Calculated properties

GFN1-xTB (tight binding) predicts that zirconium disulphide [Pca2_1] has a volume of the conventional unit cell (12 atoms) of 244.4 Å³.
PET-MAD-S 1.6 (machine-learned potential) predicts that Li2SrSnSe4 [I-42m] has a volume of the unit cell (16 atoms) of 409.7 Å³.
PET-MAD-S 1.6+D3(BJ) (machine-learned potential) gives PbSrSTe [R3m] a cell volume V (hexagonal axes) of 370.6 Å³ and a number of formula units Z of 3.
r2SCAN gives SmNiSi3 [Cmmm] a volume of the unit cell (20 atoms) of 334.8 Å³.
LDA gives zincblende copper monoiodide a unit cell volume of 209.8 Å³, a number of atoms in the cell of 8 and a volume per atom of 26.22 Å³.
r2SCAN gives La3Be2P4N11 [P4bm] a cell volume (40 atoms) of 491.6 Å³.
B3LYP predicts that CsCl-type RhGa has a unit-cell volume of 28.32 Å³ and a number of atoms in the cell of 2.
r2SCAN gives MgCd2Se3 [Cmc2_1] a cell volume of 671.0 Å³ and a number of formula units Z of 4.
PBEsol predicts that Ag6ZnGa [P-6m2] has a cell volume of 129.0 Å³ and a number of formula units Z of 1.
HISS gives stannite Cu2HgSiTe4 [I-42m] a cell volume V of 445.7 Å³ and a number of formula units Z of 2.
r2SCAN+U predicts that NaCrO(PO4) [C2/c] has a unit cell volume (Z = 4) of 339.8 Å³.
r2SCAN+rVV10 predicts that LiGaAlAsTe2 [Cmc21] has a cell volume of 644.9 Å³ and a number of formula units Z of 4.